Simulation summary

* orthorhombic Ba2GdCu3O7, 155Gd Mössbauer spectroscopy: DFT-r2SCAN Gd Mössbauer isomer shift with respect to a source in SmPd3 0.54 mm/s, Gd quadrupole coupling constant -2.85 mm/s, electric field gradient Vzz at Gd -6.48 ×10²¹ V/m², asymmetry parameter of the electric field gradient at Gd 0.51
* GdMo4C4 (I4/m), 155Gd Mössbauer spectroscopy: DFT-r2SCAN Gd Mössbauer isomer shift with respect to a source in SmPd3 0.62 mm/s, Gd quadrupole coupling constant 2.63 mm/s, electric field gradient Vzz at Gd 5.97 ×10²¹ V/m², asymmetry parameter of the electric field gradient at Gd 0.01